{"compound": "4H-SiC", "system": "V(C)-mediated B(C) diffusion, q=-1", "method": "CCSD(T) embedded in RPA+", "remark": "The region's orbitals weren't clearly set apart from the rest in both structures, so the two regions may not be alike; The program warned of embedding_orbital_count_uncertain; this method missed its lab check", "diffusion barrier in the (0 0 1) plane [eV]": 4.15}
{"compound": "θ-Al2O3", "system": "V(Al)-mediated Si(Al) diffusion, q=-2", "method": "DFT-r2SCAN", "barrier to migration in the [0 1 0] direction [eV]": 3.35, "highest saddle-point energy for solute jumps [eV]": 3.35, "E_m in the (1 0 0) plane (upper bound) [eV]": 3.68, "upper limit of the migration energy for three-dimensional diffusion [eV]": 3.79}